LDA run on Mg3SSe2 (Immm, #71) finished: conventional cell volume (Z = 2) = 230.0 Å³